Simulation summary

Within r2SCAN, the Pu-Ir-Sn compound PuIrSn (P6̄2m) is found to have a total magnetic moment per atom of 0.0 μB per atom.

the Co-Pd-Al compound CoPd₂Al₃ (P4/mmm) was studied in r2SCAN, where its intraband plasma frequency equals 5.68 eV, its r.m.s. Fermi speed equals 7.16 ×10⁵ m/s, its bulk resistivity × electron mean free path equals 11.7 ×10⁻¹⁶ Ω m², its smallest intraband plasma frequency equals 3.23 eV, its highest plasma frequency ω_p in any direction equals 6.57 eV and its electrical resistivity times electron mean free path (ρ·λ) for transport along the best axis equals 8.96 ×10⁻¹⁶ Ω m².

sodium cobalt chloride (Na₂CoCl₆) (P2₁/c) was studied in r²SCAN+U, where its Co 3d electron count per atom (filled states) equals 7.2, its normalized first moment of the occupied Co 3d projected density of states about the VBM equals -3.41 eV, its Cl 3p electron count per atom (filled states) equals 5.5 and its normalized first moment of the occupied Cl 3p projected density of states about the VBM equals -1.50 eV.

yttrium cobalt silicide (YCoSi₃) (I4mm) was studied in r2SCAN, where its interband ε_2 at 3 eV equals 17 and its interband ε_2 at 5 eV equals 12.

Within r²SCAN with spin–orbit coupling, conduction-band electrons in rocksaline MgMoN₂ (remark: The undoped crystal's own electrons and holes change the coefficient by 10 μV/K or more up to 10¹⁹ per cm³ at 900 K, and the second set's often at heavier doping and lower temperature too. Those values hang on the gap, and on giving electrons and holes the same relaxation time. r2SCAN usually makes a gap too narrow. HSE06 gives these bands a gap of 1.24 eV) is found to have a thermoelectric power at 600 K and a carrier density of 1e+18 cm⁻³ of -672 μV/K, a thermoelectric power at 600 K and a carrier density of 1e+19 cm⁻³ of -476 μV/K, a thermoelectric power at 600 K and a carrier density of 1e+20 cm⁻³ of -278 μV/K and a thermoelectric power at 600 K and a carrier density of 1e+21 cm⁻³ of -95 μV/K.

Pnma LaYO3(110) on P63/mmc MgMoN2(10-10) was studied in r²SCAN+rVV10, where its work of interfacial separation equals 1.64 J/m^2, its smallest cross-interface atomic separation equals 1.99 Å and its dipole potential step across the interface equals -2.13 eV.

Ag3AmSe3 (R-3) was studied in r2SCAN, where its Ag 4d electron count per atom (filled states) equals 9.8, its occupied Ag 4d band centre relative to E_F equals -3.96 eV, its Am 6d electron count per atom (filled states) equals 2.0, its Am 5f electron count per atom (filled states) equals 6.6, its occupied Am 5f band centre relative to E_F equals -0.66 eV and its Se 4p electron count per atom (filled states) equals 4.7.

The (10-10) surface of BiAlIrO6 (P-31c) (ending in Al (out of AlIr) over half a plane of O, half a plane of O, Ir (out of AlIr) and Bi2O4) was studied in r2SCAN, where its atom-projected moment m of the Ir atoms closest to the surface equals 1.06 μB.

Within LDA, strontium calcium ruthenium oxide (Sr₂CaRuO₆) (I4/m) (-2.4% biaxial strain in the (001) plane, other dimensions held) is found to have a density of states N(E) averaged over approximately E_F ± 0.2 eV of 0.468 states/eV per atom, an electron spin polarization in an energy window around E_F of 45.47 %, a max. atomic spin moment m_s of 0.828 μB, a strain energy per atom of 14.14 meV atom⁻¹ and an average in-plane stress (tensile positive) of -7.904 GPa.

InSb₃F₁₈ (P3̄c1) was studied in r²SCAN+rVV10, where its valence-band separation E_v1 − E_v2 equals 0.00 eV.

Zn₆Hg₂S₆TeSe (Imm2) (+1.6% biaxial strain in the (001) plane) was studied in revPBE0, where its computed energy gap equals 2.4 eV.

Hg₂SiTe₄ (I4̄2m) was studied in vdW-DF2, where its bulk modulus B equals 29 GPa.

Within r²SCAN+rVV10, francium silver titanium selenide (Fr₂Ag₂TiSe₄) (C222) is found to have an effective mass of holes in the a direction of 0.53 m₀ and a hole mass parallel to the c-axis of 0.61 m₀.

Rh7Ir3 (C2/m) was studied in r2SCAN, where its E_form equals 0.0 eV per atom.

barium hafnium iridium oxide (Ba₂HfIrO₆) (Cmmm) was studied in r2SCAN, where its atomic volume equals 14 Å3/atom.

V_Si in Cu₂CdSiS₄ (Pmn2₁) (in the growth that favours it most) was studied in r²SCAN with HSE06 band edges, where its defect formation energy at the valence band maximum (q = -4) equals 9.93 eV.

Within r2SCAN, the Sr-Zn-Ga-Sn compound Sr₂Zn₃GaSn₄ (P4̄m2) is found to have an intraband plasma frequency of 4.96 eV, a r.m.s. Fermi speed of 10.1 ×10⁵ m/s, a bulk resistivity × electron mean free path of 22.3 ×10⁻¹⁶ Ω m², a smallest intraband plasma frequency of 1.32 eV, a highest plasma frequency ω_p in any direction of 6.01 eV and an electrical resistivity times electron mean free path (ρ·λ) for transport along the best axis of 15.5 ×10⁻¹⁶ Ω m².

TaWCN (Pmm2) was studied in r2SCAN, where its total magnetic moment per atom equals 0.0 μB per atom.

C₂H₆ClN₃OS (P2₁/c) was studied in r²SCAN+rVV10, where its effective hole mass parallel to b equals 1.7 m₀ and its effective mass of holes in the a direction equals 2.5 m₀.

Ti₄GeN₂ (Cmcm) was studied in r2SCAN, where its E_form equals -1.4 eV per atom.

Within r²SCAN+rVV10, potassium calcium magnesium arsenide (K₂CaMgAs₂) (P4̄m2) is found to have a V_zz at the K nucleus of 0.38 ×10²¹ V/m², a K quadrupolar asymmetry parameter η_Q of 0.30, a K quadrupolar coupling constant C_Q (absolute value) of 0.552 MHz, a highest K NQR frequency of 0.280 MHz, a V_zz at the Ca nucleus of 1.19 ×10²¹ V/m² and a Ca quadrupolar asymmetry parameter η_Q of 0.00.

calcium nickel silicide (Ca₃Ni₃Si₂) (Pnma) was studied in PBEsol, where its ħω_p,a equals 2.1 eV, its plasma energy ħω_p in the b direction equals 3.3 eV and its c-axis plasma frequency equals 1.3 eV.

Within r²SCAN+rVV10 with HSE06 band edges, P-4m2 InGaSb2(100) [zincblende (110)] on P-43m Cu3TaS4(110) is found to have a valence band step from Cu₃TaS₄ to InGaSb₂ of 1.31 eV and a conduction band step from Cu₃TaS₄ to InGaSb₂ of -1.43 eV.

potassium palladium phosphide (K₂PdP₂) (Cmcm) was studied in r²SCAN+rVV10, where its band-gap shift per unit pressure equals -85.1 meV/GPa, its computed slope of E_g versus the natural logarithm of volume equals 2.35 eV, its computed rate of change of the minimum vertical gap with the natural logarithm of volume equals 1.57 eV and its K equals 27.7 GPa.